According to B3LYP, rubidium tetrachlorocuprate(II) in Cmce, orthorhombic has a unit-cell volume (28 atoms) of 885.1 Å³.